4H-silicon carbide [P6_3mc], S-Ti pair (S_C–Ti_Si) / HSE06 / binding energy for S_C^{••} + Ti_Si^{×} ⇌ (S_C–Ti_Si)^{••} (energy released on pairing): 0.83 eV / binding energy for S_C^{•} + Ti_Si^{×} ⇌ (S_C–Ti_Si)^{•} (energy released on pairing): 1.53 eV / binding energy for S_C^{×} + Ti_Si^{×} ⇌ (S_C–Ti_Si)^{×} (energy released on pairing): 1.62 eV